First-principles data

According to DFT (r2SCAN), FePt (space group Pm-3m) (remark: not the ground state) has a net moment of 3.65 μB/formula unit.